AsSbSeTe2 [R3m]; DFT (LDA); cell volume V (hexagonal axes): 410.6 Å³; number of formula units Z: 3